crystal; symmetry; case; functional; remark; result
Ga2CuRh; Fm-3m; -; r2SCAN; -; magnetic moment 0.00 μB per atom
Al12MoMg16; R3m; -; r2SCAN; -; "Mo-site Vzz 1.82 ×10²¹ V/m²; asymmetry parameter of the electric field gradient at Mo 0.00; absolute value of the nuclear quadrupole coupling constant of molybdenum 0.968 MHz; highest-frequency Mo NQR line 0.291 MHz"
YAsTe; Pnma; -; r2SCAN+rVV10; -; "Y-site Vzz -0.58 ×10²¹ V/m²; asymmetry parameter of the electric field gradient at Y 0.52; As-site Vzz -27.8 ×10²¹ V/m²; asymmetry parameter of the electric field gradient at As 0.35; absolute value of the nuclear quadrupole coupling constant of arsenic 209 MHz; highest-frequency As NQR line 107 MHz"
BiHf2P; R3m; -; r2SCAN; -; formation energy -0.86 eV/atom
Ti3Sn; Pmmn; -; r2SCAN; -; volume 17.8 Å3/atom
InLa3O6; Cmc21; interstitial Na (Na_i); the study of a defect (r2SCAN, against HSE06's band edges, with one trapped carrier's self-interaction removed); -; "defect formation energy for a midgap Fermi level, minimized over the allowed atomic chemical potentials 0.80 eV; interstitial formation energy at mid-gap (elemental reference) -0.34 eV"
Zn8Co4Sc; I4/mmm; -; r2SCAN+SOC; -; "Co orbital moment for magnetization along the c axis 0.062 μ_B; μ_orb of Sc (spins ∥ a) 0.001 μ_B; μ_orb of Co (spins ∥ a) 0.068 μ_B"
AuBi2F12; P-1; -; r2SCAN+rVV10; -; mean Au spin moment together with the spin it induces in its surroundings 1 μ_B
Te3SeO8(001) [P-1] on top of Ge(110) [Fd-3m]; -; -; r2SCAN+rVV10 with HSE06 band edges; -; "VBO (Te3SeO8 − Ge) -3.22 eV; CBO (Te3SeO8 − Ge) 0.03 eV"
MgLa3O; Pm-3m; -; r2SCAN+rVV10; -; "real part of the dielectric constant at a wavelength of 633 nm -13; imaginary part of the dielectric function at 633 nm 21"
GaRu2La2; C2/c; -; TM; -; density of electronic states g(E) within roughly 0.4 eV on either side of the Fermi level 0.715 states/eV per atom
Sr3ScP3; P21/c; -; r2SCAN+rVV10; -; volume 28.8 Å3/atom
AlBiAg2Se4; Pmn21; -; r2SCAN+rVV10; -; "energy above hull (E_hull) 83 meV per atom; cohesive energy (E_coh) 3.37 eV/atom; D_calc 5.95 g cm⁻³; formation enthalpy with spin-orbit coupling -0.410 eV/atom"
Ga (gallium); R-3m; under 1 GPa; PET-OMat-S (machine-learned potential); -; lowest zone-center optical phonon frequency (negative if imaginary) 53.85 cm⁻¹
Ga3ZnSc3; C2/m; -; r2SCAN; -; "number of electrons in occupied 3d states per Sc atom 1.8; EF-referenced center of mass of the occupied Sc 3d partial DOS -1.51 eV; number of electrons in occupied 3d states per Zn atom 9.9; EF-referenced center of mass of the occupied Zn 3d partial DOS -7.66 eV; number of electrons in occupied 4s states per Ga atom 1.2; EF-referenced center of mass of the occupied Ga 4s partial DOS -6.61 eV"
Al6B5O15F3; P63/m; positive charge carriers (holes); r2SCAN+SOC; The holes are so heavy that they may hop rather than move in bands, which the calculation assumes; "Seebeck coefficient α for a doping density of 1e+18/cm³ at 900 K 853 μV K⁻¹; Seebeck coefficient α for a doping density of 1e+19/cm³ at 900 K 654 μV K⁻¹; Seebeck coefficient α for a doping density of 1e+20/cm³ at 900 K 456 μV K⁻¹; Seebeck coefficient α for a doping density of 1e+21/cm³ at 900 K 257 μV K⁻¹"